DFT results

Zr4GaP in P4/mcc | DFT (r2SCAN) | average Bader charge of Zr 0.78 e | average Bader charge of Ga -1.47 e | average Bader charge of P -1.65 e
Y4GePS2 in P2/m | DFT (r2SCAN) | bulk modulus K 84 GPa
rhombohedral K1 O3 P1 in R3m, No. 160 | SCAN | directional harmonic mean hole mass ⟨1/mh*⟩⁻¹ 2.860 mₑ
monoclinic Ag1 Au8 Pd2 in C2/m, No. 12 | DFT (r2SCAN) | C46 0.8 GPa
tetragonal Ca4 Li2 N1 P1 Se2 in I4/mmm, No. 139 | SCAN+rVV10 | ΔEf -1.4 eV/atom
ZrMnAu6 in C2/m | DFT (r2SCAN) | C46 6.8 GPa
monoclinic I6 Sr1 U1 in C2/c, No. 15 | r²SCAN+rVV10 | m(U) 2.04 μB
Ag3RhF8 in C222 | DFT (r2SCAN) | mean atoms-in-molecules (AIM) basin volume for Ag 18.8 Å³ | mean atoms-in-molecules (AIM) basin volume for Rh 11.2 Å³ | mean atoms-in-molecules (AIM) basin volume for F 14.8 Å³
SrLaVO4 in I4mm | r²SCAN+U and HSE06 | frequency ω of the strongest infrared-active mode 323 cm-1 | maximum IR mode intensity 1962 km/mol | sum of IR intensities 6838 km/mol | maximum polar-mode LO frequency ωLO 751 cm-1
C3H6Cl9N7OP6 in P-1 | r²SCAN+rVV10 | Vzz at the O nucleus 15.1 ×10²¹ V/m² | asymmetry parameter of the electric field gradient at O 0.75 | O quadrupolar coupling magnitude 9.37 MHz | highest pure quadrupole resonance frequency of oxygen 2.58 MHz
orthorhombic Bi12 Cl2 Rh3 in Fddd, No. 70 | r²SCAN+rVV10 | Cl 3p electron count per atom (filled states) 5.6 | occupied Cl 3p band centre relative to EF -3.18 eV
FrAl(NH2)4 in P4/n | r²SCAN+rVV10 shifted to the HSE06 gap | refractive index in the long-wavelength limit 1.68 | optical permittivity ε_opt 2.83 | real part of the complex refractive index at 589 nm 1.71 | Δn (long-wavelength limit) 0.025 | birefringence Δn at 589 nm 0.030 | Abbe number 43
KGeH3 in P21/m, Ga on Ge's site, in equilibrium with the phases into which the crystal would decompose | r²SCAN with HSE06 band edges (remark: further charges may be stable) | E_form (EF at midgap) 0.70 eV
Zr₀.₄₈Al₀.₃₁Hf₀.₂₁O₁.₁₄₄N₀.₄₆₇ glass | r²SCAN+rVV10 (remark: a learned potential made the glass) | ion-clamped dielectric constant 5.10 | ε_static 22.7
AgHg2AlS4 in I-42m, (001) surface | DFT (r2SCAN) (remark: on (001), C next to Hg, H to S) | r2SCAN CH₄* dissociation barrier 2.38 eV | r²SCAN barrier height Eb for dissociative chemisorption of gaseous CH₄ 2.298 eV | dissociative chemisorption energy of CH₄ with fragments on neighbouring sites at the r²SCAN level 0.70 eV | r2SCAN saddle-point energy for CH₄ dissociation 2.30 eV
triclinic C₆H₆KLiO₇ in P-1, No. 2 | r²SCAN+rVV10 | minimum hydrogen–oxygen bond distance d_min 0.97 angstrom | minimum hydrogen–carbon bond distance d_min 1.09 angstrom | minimum carbon–oxygen bond distance d_min 1.23 angstrom | minimum lithium–oxygen bond distance d_min 1.86 angstrom | minimum potassium–oxygen bond distance d_min 2.68 angstrom